DFT results

BaPbGe2O6 (Fm-3m)
functional: DFT (r2SCAN)
lowest optical phonon frequency at Γ (imaginary shown as negative): 52.00 1/cm

hexagonal BaGeSi3O9 (P-6c2, hexagonal)
functional: DFT (r2SCAN)
maximum longitudinal piezoelectric stress coefficient: 0.06 C/m2
maximum d33 over all directions: 0.4 pC/N
largest shear piezoelectric modulus d: 0.8 pC/N
absolute value of the hydrostatic piezoelectric charge coefficient: 0.0 pC/N
maximum longitudinal piezoelectric voltage coefficient: 6.2 mV m/N
maximum k_t²: 0.0 %

cubic BeTe (F-43m, cubic), start: r²SCAN
functional: GW (G0W0 from r2SCAN)
calculated band gap: 3.10 eV
experimental value: band gap 2.8 eV (zinc blende, 300 K, indirect, optical reflection)

R-3 MgTiO3(0001) on P63/mmc BN(0001)
functional: r2SCAN+rVV10 with HSE06 band edges
valence band lineup (MgTiO3 measured from BN): 0.494 eV
conduction band lineup (MgTiO3 measured from BN): 0.243 eV